DFT results

With r²SCAN, we obtain for Ga3Au4AgCa2 (space group P-4m2) a calcium 3d density of states at the Fermi energy per eV per calcium atom of 0.35, a silver 4d density of states at the Fermi energy per eV per silver atom of 0.054, a gold 5d density of states at the Fermi energy per eV per gold atom of 0.10, a gallium 4s density of states at the Fermi energy per eV per gallium atom of 0.070 and a gallium 4p density of states at the Fermi energy per eV per gallium atom of 0.62. Calculations on Ni12CaP6 (space group R-3m) with r²SCAN yield a calcium 3d density of states at the Fermi energy per eV per calcium atom of 0.40, a nickel 3d density of states at the Fermi energy per eV per nickel atom of 0.64 and a phosphorus 3p density of states at the Fermi energy per eV per phosphorus atom of 0.43. Calculations on Sn4Au2Ba3 (space group C2/m) with r²SCAN yield a barium 5d density of states at the Fermi energy per eV per barium atom of 0.57, a gold 5d density of states at the Fermi energy per eV per gold atom of 0.10, a tin 5s density of states at the Fermi energy per eV per tin atom of 0.011 and a tin 5p density of states at the Fermi energy per eV per tin atom of 0.56. Calculations on Cu3Y2Si (space group Pmm2) with r²SCAN yield an yttrium 4d density of states at the Fermi energy per eV per yttrium atom of 0.87, a copper 3d density of states at the Fermi energy per eV per copper atom of 0.099 and a silicon 3p density of states at the Fermi energy per eV per silicon atom of 0.49. With r²SCAN, we obtain for RhMg2Ca8 (space group C2/m) a calcium 3d density of states at the Fermi energy per eV per calcium atom of 0.72 and a rhodium 4d density of states at the Fermi energy per eV per rhodium atom of 0.18. Calculations on GaFe4Ta3 (space group R-3m) with r²SCAN yield a tantalum 5d density of states at the Fermi energy per eV per tantalum atom of 0.39, an iron 3d density of states at the Fermi energy per eV per iron atom of 0.38, a gallium 4s density of states at the Fermi energy per eV per gallium atom of 0.009 and a gallium 4p density of states at the Fermi energy per eV per gallium atom of 0.18. Calculations on Mg6InBi (space group P4/mmm) with r²SCAN yield an indium 5s density of states at the Fermi energy per eV per indium atom of 0.048, an indium 5p density of states at the Fermi energy per eV per indium atom of 0.71, a bismuth 6s density of states at the Fermi energy per eV per bismuth atom of 0.026 and a bismuth 6p density of states at the Fermi energy per eV per bismuth atom of 0.37. With r²SCAN, we obtain for BaGe (space group I41/amd) a barium 5d density of states at the Fermi energy per eV per barium atom of 0.16, a germanium 4s density of states at the Fermi energy per eV per germanium atom of 0.034 and a germanium 4p density of states at the Fermi energy per eV per germanium atom of 0.21. Calculations on Cu2RuSc4 (space group R-3m) with r²SCAN yield a scandium 3d density of states at the Fermi energy per eV per scandium atom of 0.78, a ruthenium 4d density of states at the Fermi energy per eV per ruthenium atom of 0.32 and a copper 3d density of states at the Fermi energy per eV per copper atom of 0.11. With r²SCAN, we obtain for In5Ag13 (space group Pm) a silver 4d density of states at the Fermi energy per eV per silver atom of 0.040, an indium 5s density of states at the Fermi energy per eV per indium atom of 0.078 and an indium 5p density of states at the Fermi energy per eV per indium atom of 0.40. Calculations on Ni4BaAs3 (space group P4/mmm) with r²SCAN yield a barium 5d density of states at the Fermi energy per eV per barium atom of 0.25, a nickel 3d density of states at the Fermi energy per eV per nickel atom of 0.74, an arsenic 4s density of states at the Fermi energy per eV per arsenic atom of 0.028 and an arsenic 4p density of states at the Fermi energy per eV per arsenic atom of 0.43. Calculations on Rh4Ca3Ge4 (space group Immm) with r²SCAN yield a calcium 3d density of states at the Fermi energy per eV per calcium atom of 0.23, a rhodium 4d density of states at the Fermi energy per eV per rhodium atom of 0.40, a germanium 4s density of states at the Fermi energy per eV per germanium atom of 0.030 and a germanium 4p density of states at the Fermi energy per eV per germanium atom of 0.43.